DFT (r2SCAN) predicts that B2 GdRh has an unscreened Drude plasma energy of 3.93 eV, a lowest plasmon energy of 11.27 eV, a −ε_1/ε_2 at 633 nm of 0.22, a total solar absorptance of an opaque surface of 42 %, a daylight transmission at 10 nm thickness of 40 % and an average imaginary part of the interband relative permittivity (800–2500 nm) of 42.
r²SCAN+rVV10 gives Cs2Zn2CrTe4 in No. 12 an energy above the hull (EAH) of 26 meV atom⁻¹, a cohesion energy of 2.87 eV/atom, a theoretical density of 5.33 g/cm3 and a formation enthalpy with spin-orbit coupling of -0.788 eV/atom.
r²SCAN+rVV10 gives AlSiTe in No. 166 an average electron effective mass of 0.66 m_0.
r²SCAN+rVV10 with HSE06 band edges gives GaAs(111)B covered by Rh(111) (remark: this method failed a lab check: a barrier's change between two metals on one substrate) a Schottky barrier Φ_n of 0.650 eV and a Schottky barrier Φ_p of 0.655 eV. In the lab, Rh on GaAs shows a Schottky barrier for electrons of 0.9 eV ((100) face, n-type, air-exposed surface, interfacial reaction likely).
DFT (r2SCAN) predicts that Ba4CaTi5O15 in P4/mmm has an average atomic basin volume of barium from Bader analysis of 20.1 Å^3, an average atomic basin volume of calcium from Bader analysis of 12.4 Å^3, an average atomic basin volume of titanium from Bader analysis of 6.9 Å^3 and an average atomic basin volume of oxygen from Bader analysis of 12.3 Å^3.
strained cells' stresses (r²SCAN+rVV10) predicts that Ga2SiTe in No. 122 (temperature: 600, bands: hse06, carriers: holes, doping: 19) has a longitudinal (P-wave) modulus fed into AMSET of 107 GPa.
r²SCAN with HSE06 band edges gives a zinc-on-sulfur antisite defect in hexagonal zinc sulfide a zero-phonon line (ZPL) for hole capture at q = +1 of 1.79 eV, a structural relaxation energy after a defect of charge +1 captures a hole of 0.55 eV, a mean phonon energy E_ph for capture of a hole by the +1 charge state of 22 meV, a lower-bound estimate of the Huang–Rhys parameter S for hole trapping in charge state +1 of 25.0, a ΔE_b (classical, nonradiative hole capture, q = +1) of 0.70 eV and an emission peak energy for radiative hole capture in charge state +1 of 1.24 eV.
r²SCAN+rVV10 predicts that C7H12ClCuN5O6 in No. 2 has an energy above the hull (EAH) of 198 meV atom⁻¹, a cohesion energy of 4.52 eV/atom and a theoretical density of 2.00 g/cm3.